{"formula": "Zr3Ti2Zn3", "sg": "#71", "xc": "r2SCAN meta-GGA", "per-atom electron population of the occupied Zr(4d) states": 3.5, "barycentre of the filled part of the Zr 4d band referenced to the Fermi energy [eV]": -1.56, "per-atom electron population of the occupied Ti(3d) states": 2.9, "barycentre of the filled part of the Ti 3d band referenced to the Fermi energy [eV]": -1.15, "per-atom electron population of the occupied Zn(3d) states": 9.9, "barycentre of the filled part of the Zn 3d band referenced to the Fermi energy [eV]": -7.20}
{"formula": "LiGd2MoO6", "sg": "#12", "case": "Gd-155 Mossbauer data", "xc": "r2SCAN meta-GGA", "Gd IS (vs. SmPd3 source) [mm/s]": 0.55, "Gd quadrupole coupling constant [mm/s]": -6.20, "zz component of the Gd electric-field-gradient tensor in its principal axis system [×10²¹ V/m²]": -14.1, "gadolinium electric field gradient (EFG) asymmetry parameter": 0.44}
{"formula": "Ac(SeO3)Cl", "sg": "#62", "xc": "r2SCAN meta-GGA", "dNN(Se–O) [Å]": 1.68, "dNN(Ac–O) [Å]": 2.44, "dNN(Ac–Cl) [Å]": 2.96}
{"formula": "YIrB4", "sg": "#65", "xc": "r2SCAN meta-GGA", "mean Bader charge on yttrium atoms [e]": 1.82, "mean Bader charge on iridium atoms [e]": -0.39, "mean Bader charge on boron atoms [e]": -0.36}
{"formula": "Fr2RbGaF6", "sg": "#225", "xc": "r2SCAN meta-GGA", "per-atom electron population of the occupied F(2p) states": 5.7, "VBM-referenced center of mass of the occupied F 2p partial DOS [eV]": -0.81}
{"formula": "Zn2SeS", "sg": "P-4m2", "xc": "PBEsol+U+D4", "average electron effective mass [m₀]": 0.13}
{"formula": "KHg2RuCl8", "sg": "#2", "xc": "r²SCAN+rVV10", "per-atom electron population of the occupied Cl(3p) states": 5.5, "VBM-referenced center of mass of the occupied Cl 3p partial DOS [eV]": -2.92}
{"formula": "Sr6CrN5", "sg": "#193", "xc": "r2SCAN meta-GGA", "mean Bader charge on strontium atoms [e]": 1.40, "mean Bader charge on chromium atoms [e]": 0.90, "mean Bader charge on nitrogen atoms [e]": -1.86}